Simulation summary

HSE06 run on Br1 I1 Mg1 (space group C2/m) finished: computed band gap = 4.70 eV
r²SCAN+rVV10 run on Cl1 Ga1 Hg1 (space group P-1) finished: bandgap calculated with spin–orbit coupling (SOC) = 0.00 eV
r²SCAN+U run on O6 Ta2 W1 (space group P4_2/mnm) finished: Pugh's ratio B/G = 2.41, longitudinal sound velocity = 6.08 km/s, shear sound velocity = 3.14 km/s, v_m = 3.52 km/s, T_D = 459 K, minimum phonon thermal conductivity = 1.3 W m⁻¹ K⁻¹
r²SCAN+rVV10 run on defect chalcopyrite HgAl2Te4 (remark: without LO-TO splitting) finished: highest Γ-point phonon frequency = 332 cm⁻¹